{"formula": "CrHfN3Nb", "sg": "No. 15", "xc": "r2SCAN meta-GGA", "volume [Å³ per atom]": 10.6}